Calculated properties

RhPtAuIn (space group Pmmm) by r²SCAN → interband ε2 (0.5 eV) 53, interband ε2 (0.75 eV) 32, interband ε2 (1 eV) 26, interband ε2 (1.25 eV) 22, interband ε2 (1.5 eV) 24, interband ε2 (2 eV) 20
Pt₈Zn₂Ge (space group C2/m, monoclinic) by r²SCAN → interband ε2 (0.5 eV) 96, interband ε2 (0.75 eV) 60, interband ε2 (1 eV) 50, interband ε2 (1.25 eV) 37, interband ε2 (1.5 eV) 32, interband ε2 (2 eV) 24
Ta(110) bonded to MgO(110) (rock salt type) by r2SCAN+rVV10 → spacing 2.16 Å
LaHfZn₂ (space group P4/mmm, tetragonal) by r²SCAN → unscreened plasma energy of free electrons 3.69 eV, least unscreened plasma energy over polarisations 2.70 eV, lowest plasmon 12.97 eV, plasmonic quality −ε1/ε2 at 633 nm 0.03, sunlight absorbed by an opaque piece 42 %, daylight through a 10 nm film 23 %
Y₂Cu₂Te (space group P6̄m2, hexagonal) by r²SCAN → formation energy -0.80 eV per atom
Ag₂AlAsS₄ (space group P1, triclinic) by r²SCAN → largest Pockels coefficient 16.2 pm/V, largest n3r 280 pm/V, largest n3r over the permittivity along the field 22.7 pm/V
PbFe3(P2O7)2 (space group P21/c) by r2SCAN+U → elastic constant (C44) 50.7 GPa, elastic constant (C55) 52.5 GPa, elastic constant (C66) 46.7 GPa, elastic constant (C15) -0.8 GPa, elastic constant (C25) 8.4 GPa, elastic constant (C35) 9.0 GPa
LaTiIr₂Zn (space group I4̄m2, tetragonal) by r²SCAN → states at Fermi level with spin-orbit coupling 0.52 per eV per atom, cohesive energy with spin-orbit coupling 5.27 eV/atom